Calculated properties

Formula, Space group, Functional, Result
triclinic C8H10ClN3O, No. 2, r2SCAN+rVV10, C 2p electron count per atom (filled states) 2.8; occupied C 2p band centre relative to the VBM -4.93 eV; H 1s electron count per atom (filled states) 0.6; occupied H 1s band centre relative to the VBM -6.37 eV; O 2p electron count per atom (filled states) 5.0; occupied O 2p band centre relative to the VBM -3.43 eV
cubic Rb2NaSbCl6, No. 225, r2SCAN+rVV10, Rb 4p electron count per atom (filled states) 6.0; occupied Rb 4p band centre relative to the VBM -10.07 eV; Sb 5s electron count per atom (filled states) 2.0; occupied Sb 5s band centre relative to the VBM -6.97 eV; Sb 5p electron count per atom (filled states) 1.9; Cl 3p electron count per atom (filled states) 5.6
trigonal Ce2N2H, No. 164, r2SCAN meta-GGA, "H 1s electron count per atom (filled states) 1.2; hydrogen 1s band centre (filled states only, Fermi level at zero) -4.05 eV"
tetragonal LuAu2, No. 139, r2SCAN meta-GGA, "Lu 5d electron count per atom (filled states) 2.4; lutetium 5d band centre (filled states only, Fermi level at zero) -3.23 eV; Lu 4f electron count per atom (filled states) 14; lutetium 4f band centre (filled states only, Fermi level at zero) -5.10 eV; Au 5d electron count per atom (filled states) 9.6; gold 5d band centre (filled states only, Fermi level at zero) -4.93 eV"
rhombohedral Sc4RhPdGa2, No. 166, r2SCAN meta-GGA, "Sc 3d electron count per atom (filled states) 1.8; scandium 3d band centre (filled states only, Fermi level at zero) -2.17 eV; Rh 4d electron count per atom (filled states) 8.3; rhodium 4d band centre (filled states only, Fermi level at zero) -2.74 eV; Pd 4d electron count per atom (filled states) 9.2; palladium 4d band centre (filled states only, Fermi level at zero) -3.55 eV"
tetragonal SrIr2SnSb, No. 129, r2SCAN meta-GGA, "Sb 5s electron count per atom (filled states) 1.6; antimony 5s band centre (filled states only, Fermi level at zero) -10.61 eV; Sb 5p electron count per atom (filled states) 3.5; antimony 5p band centre (filled states only, Fermi level at zero) -4.43 eV"
orthorhombic Sr2PdPt2, No. 71, r2SCAN meta-GGA, "Pd 4d electron count per atom (filled states) 9.5; palladium 4d band centre (filled states only, Fermi level at zero) -2.62 eV; Pt 5d electron count per atom (filled states) 9.3; platinum 5d band centre (filled states only, Fermi level at zero) -2.85 eV"
cubic Zr6Ni16Si7, No. 225, r2SCAN meta-GGA, "Zr 4d electron count per atom (filled states) 3.1; zirconium 4d band centre (filled states only, Fermi level at zero) -2.58 eV; Ni 3d electron count per atom (filled states) 8.9; nickel 3d band centre (filled states only, Fermi level at zero) -2.32 eV; Si 3p electron count per atom (filled states) 3.2; silicon 3p band centre (filled states only, Fermi level at zero) -4.30 eV"
trigonal LiLuCu2As2, No. 164, r2SCAN meta-GGA, "Lu 5d electron count per atom (filled states) 2.2; Lu 4f electron count per atom (filled states) 14; lutetium 4f band centre (filled states only, Fermi level at zero) -5.93 eV; Cu 3d electron count per atom (filled states) 9.7; copper 3d band centre (filled states only, Fermi level at zero) -3.71 eV; As 4s electron count per atom (filled states) 1.6"
MnPd5In2, Fmmm, r2SCAN meta-GGA, "Mn 3d electron count per atom (filled states) 5.4; manganese 3d band centre (filled states only, Fermi level at zero) -3.49 eV; Pd 4d electron count per atom (filled states) 9.4; palladium 4d band centre (filled states only, Fermi level at zero) -3.00 eV; In 5s electron count per atom (filled states) 1.1; indium 5s band centre (filled states only, Fermi level at zero) -6.60 eV"
monoclinic Ni4Au2Ge7, No. 12, r2SCAN meta-GGA, "Ge 4p electron count per atom (filled states) 2.8; germanium 4p band centre (filled states only, Fermi level at zero) -4.23 eV"
monoclinic Mg2Pd8In, No. 12, r2SCAN meta-GGA, "Pd 4d electron count per atom (filled states) 9.5; palladium 4d band centre (filled states only, Fermi level at zero) -2.58 eV; In 5s electron count per atom (filled states) 1.1; indium 5s band centre (filled states only, Fermi level at zero) -6.25 eV; In 5p electron count per atom (filled states) 2.0; indium 5p band centre (filled states only, Fermi level at zero) -3.62 eV"
orthorhombic MnNiAs, No. 62, r2SCAN meta-GGA, "As 4p electron count per atom (filled states) 4.1; arsenic 4p band centre (filled states only, Fermi level at zero) -5.08 eV"
monoclinic Tl2Ni(SeO3)2, No. 12, r2SCAN+U+rVV10, Tl 6s electron count per atom (filled states) 1.8; occupied Tl 6s band centre relative to the VBM -3.20 eV; Tl 6p electron count per atom (filled states) 0.7; occupied Tl 6p band centre relative to the VBM -3.15 eV; Ni 3d electron count per atom (filled states) 8.2; occupied Ni 3d band centre relative to the VBM -3.80 eV
orthorhombic La4GaSbN, No. 63, r2SCAN+rVV10, "Ga 4p electron count per atom (filled states) 2.3; gallium 4p band centre (filled states only, Fermi level at zero) -1.09 eV; Sb 5s electron count per atom (filled states) 1.5; antimony 5s band centre (filled states only, Fermi level at zero) -9.36 eV; Sb 5p electron count per atom (filled states) 3.7; antimony 5p band centre (filled states only, Fermi level at zero) -2.63 eV"
orthorhombic La3YAg2, No. 26, r2SCAN meta-GGA, "Ag 4d electron count per atom (filled states) 9.7; silver 4d band centre (filled states only, Fermi level at zero) -5.12 eV"